formula, symmetry, theory, remark, result
TaWSi4, Cmmm, PBEsol, -, cell volume 166.2 Å³; number of formula units Z 2
K2SBr6, "Fm-3m, cubic", r2SCAN+rVV10, -, cell volume (36 atoms) 1059 Å³; volume per atom 29.43 Å³
ordered BeSnSb0.5P1.5, "C2, monoclinic", r²SCAN, -, cell volume 348.0 Å³; number of atoms in the cell 16
Zr2AgAl, P4/mmm, LDA, -, cell volume 73.03 Å³; number of atoms in the cell 4
SnCN2, "R-3m, rhombohedral", r²SCAN, -, cell volume (hexagonal axes) 194.6 Å³; number of atoms in the cell 12
In2CCl2, "P-3m1, trigonal", TM, -, cell volume 96.78 Å³; number of atoms in the cell 5
La2Cr2Co12Si3, R-3m, r²SCAN, -, "cell volume (hexagonal axes, 57 atoms) 743.3 Å³; volume per atom 13.04 Å³"
NbMoCu2Al4 intermetallic, "C222, orthorhombic", PBEsol, doubtful: it relaxed to a cell whose proportions differ from the given one's by over 8%, cell volume (Z = 6) 692.8 Å³
Hf2Ti2Si3Ge, Pm, PBEsol, -, cell volume (8 atoms) 127.5 Å³
calcium tantalum oxide Ca2Ta2O7, "C2/m, monoclinic", r²SCAN, -, cell volume (22 atoms) 352.4 Å³
cesium mercury iodide Cs2Hg3I8, "Cm, monoclinic", optB88-vdW, -, cell volume (Z = 2) 1175 Å³; volume per atom 45.21 Å³
HgZnSe2, I-42d, r²SCAN, -, cell volume (16 atoms) 413.5 Å³